DFT results

Compound & Symmetry & Functional & Result \\
\hline
Zr3AuCN & P-3m1 & r²SCAN & bulk modulus 182 GPa \\
Al$_6$AsP$_4$Sb & C222 & PET-OMAD-S (machine-learned potential) & elastic Debye temperature 415.2 K \\